Computed values

hybrid DFT (HSE06) predicts that O-site C (C_O) in monoclinic ZrO2 (P21/c) has a metastable acceptor level (0/-) above E_v of 3.06 eV, a metastable acceptor level (0/-) below E_c of 2.15 eV, a metastable double acceptor level (-/2-) above E_v of 2.76 eV and a metastable double acceptor level (-/2-) below E_c of 2.45 eV.